DFT results

alpha-Cr₂O₃
functional: r2SCANh
remark: in its own antiferromagnetic order
magnetic moment per atom: 0.00 μ_B/atom

AlHf4N2S (space group P-6m2)
functional: DFT-r2SCAN
stiffness coefficient c11: 305 GPa
stiffness coefficient c12: 98.4 GPa
stiffness coefficient c13: 122 GPa
stiffness coefficient c33: 303 GPa
stiffness coefficient c44: 137 GPa

Cl₉Cs₃W₂ (space group #194)
functional: r2SCAN+U+rVV10
maximum phonon frequency: 326 cm-1
⟨ωph⟩: 144 cm-1
first-moment Debye temperature: 277 K
maximum phonon gap: 43 cm-1
zero-point energy correction: 26.8 meV atom⁻¹
specific heat at constant volume at 298 K: 0.305 J/(g K)

AlCu₃Ni₂ (space group #156), on the lattice of Ru3AlNi2
functional: PBEsol+SOC
magnetic moment per atom: 0.07 μ_B/atom